Calculations on C11H11BrN2O2S (P-1) with r²SCAN+rVV10 shifted to the HSE06 gap yield a refractive index at 589 nm (at 36° from b) of 1.64, a refractive index at 589 nm (at 5° from c) of 1.93 and a refractive index at 589 nm (at 42° from a) of 2.02.
With PBEsol, we obtain for Hf2CO (P4/nmm, No. 129) a density of states within about 0.2 eV of the Fermi level of 0.336 states/eV per atom, a Young's modulus (Hill average) of 247.0 GPa, an elastic constant C11 of 396.1 GPa, an elastic constant C12 of 194.4 GPa, an elastic constant C13 of 91.76 GPa and an elastic constant C33 of 493.4 GPa.
Calculations on SrCdMn2F8 (Cmmm) with r²SCAN+U yield a field gradient Vzz (Mn) of 4.36 ×10²¹ V/m², a field gradient's asymmetry (Mn) of 0.37, a quadrupole coupling size (Mn) of 34.8 MHz and a highest NQR line (Mn) of 10.2 MHz.
With PBEsol, we obtain for a (110)-oriented surface of InGaAs2 (Amm2, No. 38) (8.7 Å slab) a work function of 4.35 eV.
Calculations on n-type carriers in SmBi2O4I (P4/mmm, No. 123) with HSE06 yield a highest power factor over relaxation time (300 K) of 2.3 ×10¹⁰ W/(m K² s), a highest power factor over relaxation time (600 K) of 6.3 ×10¹⁰ W/(m K² s) and a highest power factor over relaxation time (900 K) of 11 ×10¹⁰ W/(m K² s).
With HSE06, we obtain for NiNb2O6 (Cmmm, No. 65) (remark: not the ground state) a net magnetic moment of 0.22 μB per atom.
With r²SCAN+rVV10, we obtain for CrTi3Se8 (R-3m) a largest spin moment within a sphere of 2.71 μB.
Calculations on amorphous Hf76Ta17Zr7 oxide with r²SCAN+rVV10 (remark: a learned potential made the glass) yield a harmonic heat capacity (100 K) of 0.118 J/(g K), a harmonic heat capacity (150 K) of 0.176 J/(g K), a harmonic heat capacity (200 K) of 0.221 J/(g K), a harmonic heat capacity (250 K) of 0.255 J/(g K), a harmonic heat capacity (300 K) of 0.280 J/(g K) and a harmonic heat capacity (400 K) of 0.313 J/(g K).
With r²SCAN+rVV10, we obtain for C12H24Cl4CuN6O8S2 (P-1, No. 2) a field gradient Vzz (Cu) of -8.29 ×10²¹ V/m², a field gradient's asymmetry (Cu) of 0.04, a quadrupole coupling size (Cu) of 44.1 MHz, a highest NQR line (Cu) of 22.1 MHz, a field gradient Vzz (S) of -1.38 ×10²¹ V/m² and a field gradient's asymmetry (S) of 0.33.
With r²SCAN with HSE06 band edges, we obtain for a substitutional molybdenum impurity at the arsenic site in BaZn2(AsO4)2 (P2_1/c, No. 14) (at (0.45, 0.7, 0.07), Wyckoff 4e, for the growth condition that minimizes the defect's E_f) a formation energy with Fermi level at valence band top (charge +1) of -2.62 eV, a formation energy with Fermi level at valence band top (charge 0) of 1.66 eV and a formation energy with Fermi level at valence band top (charge -1) of 6.92 eV.
With HSE06 + spin-orbit coupling, we obtain for electrons in C2H3AgN4 (C2/c) a Seebeck coefficient at 900 K (doping 1e+18 per cm³) of -692 μV/K, a Seebeck coefficient at 900 K (doping 1e+19 per cm³) of -494 μV/K, a Seebeck coefficient at 900 K (doping 1e+20 per cm³) of -297 μV/K and a Seebeck coefficient at 900 K (doping 1e+21 per cm³) of -110 μV/K.
With r²SCAN+U+rVV10, we obtain for FeNpBr6 (P-31m) a net magnetic moment of 0.00 μB per atom.
With r²SCAN+U, we obtain for Na2MnOsO6 (I4/m) a plasma frequency of 2.94 eV, a rms Fermi velocity of 3.82 ×10⁵ m/s, a resistivity times mean free path of 23.0 ×10⁻¹⁶ Ω m², a lowest plasma frequency of 2.39 eV, a highest plasma frequency of 3.17 eV and a resistivity times mean free path along best axis of 20.6 ×10⁻¹⁶ Ω m².
With HSE06, we obtain for Fe2InB2 (Cmmm) (remark: not the ground state) a lowest optical phonon at the zone centre (negative if imaginary) of 108.7 cm⁻¹.
Calculations on a substitutional boron impurity at the silicon site in K6Si2O7 (P2_1/c, No. 14) with HSE06 yield a transition level above valence band (+1/0) of 1.11 eV, a transition level below conduction band (+1/0) of 4.15 eV, a transition level above valence band (0/-1) of 1.82 eV and a transition level below conduction band (0/-1) of 3.43 eV.
Calculations on VNiIr2 (P4/mmm, No. 123) with r2SCAN yield a Curie temperature of 91 K, a mean field temperature of 106 K, a Curie Weiss temperature of 106 K and a magnon bandwidth of 272 meV.
Calculations on La4RhAg (F-43m) with r2SCAN yield an electrons outside the atoms per formula unit of 0.04.
With r²SCAN + spin-orbit coupling, we obtain for C7H10N2O (Pca2_1, No. 29) a valence spin splitting of 0.00 meV and a conduction spin splitting of 0.00 meV.
With PBEsol, we obtain for a neutral N interstitial in Ba8Au2AgP (P2/m) (24-atom cell) a largest shift of a host atom of 0.767 Å.
With r²SCAN+rVV10, we obtain for Nb (110)/single-layer Sb2Te3 (remark: the sheet didn't stay whole) a unrelaxed work of separation of 4.02 J/m², a spacing of 2.21 Å, a work function of the contact of 4.61 eV and a change of vacuum level on adding the sheet of -0.0658 eV.
With r2SCAN, we obtain for BiPdSbO6 (P-31c) (at 300 K) a lattice thermal conductivity within one 100 nm grain (a) of 5.6 W/(m K), a lattice thermal conductivity within one 100 nm grain (b) of 5.6 W/(m K) and a lattice thermal conductivity within one 100 nm grain (c) of 4.0 W/(m K).
With HSE06, we obtain for Rb2NaNbOF5 (I4mm, No. 107) a computed band gap of 3.25 eV.
Calculations on Im-3m W(111) on Im-3m Nb(111), fit 4 with r²SCAN+rVV10 yield a work of separation of 7.19 J/m², a shortest distance across of 2.70 Å and a contact potential of 0.259 eV.
With HSE12s, we obtain for tetrataenite (NiFe) (under +4.5% shear between [001] and [110]) a computed band gap of 0.00 eV.